Calculated properties

| Compound | Symmetry | Method | E_f [eV/atom] |
|---|---|---|---|
| hexagonal Al₅Mg₄ | P6₃/mmc, no. 194 | DFT-r2SCAN | 0.07 |
| TaNb3Ni4 | I4mm | DFT-PBEsol | -0.18 |
| orthorhombic IrRuMg₄La₂ | Amm2, no. 38 | DFT-r2SCAN | -0.34 |
| orthorhombic In₄Pt₃La₂ | Pnma, no. 62 | DFT-r2SCAN | -0.95 |
| trigonal Nb₂Tl₄O₇ | P3̄m1, no. 164 | r2SCAN+rVV10 | -1.93 |
| hexagonal LiB | P6₃/mmc, no. 194 | SOGGA | -0.08 |
| monoclinic Ru₂VTaSb₂ | Pm, no. 6 | DFT-r2SCAN | -0.38 |
| cubic AlAg₂KF₆ | Fm3̄m, no. 225 | DFT-HSE06 | -2.45 |